crystal & symmetry & method & result \\
\hline
Os2Al2Si & I4/mmm & DFT-r2SCAN & unit cell volume (10 atoms) 132.6 Å³; volume per atom 13.26 Å³ \\
NdCo2Al & Pmma & DFT-r2SCAN & unit cell volume 143.8 Å³; number of atoms in the cell 8; volume per atom 17.97 Å³ \\
Ba$_4$Cd$_3$Pt$_4$Zn & Imm2 & DFT-r2SCAN & unit cell volume 674.9 Å³; number of formula units Z 2 \\
As$_4$Hf$_3$Ti$_4$Zr & Amm2 & DFT-PBEsol & unit cell volume 406.0 Å³; number of formula units Z 2; volume per atom 16.92 Å³ \\
NbRbS$_2$ & P$\bar{6}$m2 & r2SCAN+rVV10 & unit cell volume 166.9 Å³; number of atoms in the cell 8; volume per atom 20.86 Å³ \\
SnZrSi2O8 & I-4m2 & DFT-PBE & unit cell volume 271.0 Å³; number of atoms in the cell 24; volume per atom 11.29 Å³ \\
Ag$_2$NiPdSn$_4$ & P$\bar{3}$m1 & DFT-PBEsol & unit cell volume (Z = 1) 161.1 Å³; volume per atom 20.14 Å³ \\
Lu$_4$O$_9$Sr$_3$ & R3 & MACE-MPA-0 (machine-learned potential) & unit cell volume (hexagonal axes, 48 atoms) 743.2 Å³ \\